DFT results

r²SCAN run on Pd3ZrSi3 (Cmcm, No. 63) finished: electronic density of states at the Fermi level N(E_F) = 0.26 per eV per atom